Computed values

formula, symmetry, case, method, volume [Å³ per atom]
Mn2IrCu, "Pmmm, #47", +1.2% uniaxial strain along [100], PET-OMat-S (machine-learned potential), 13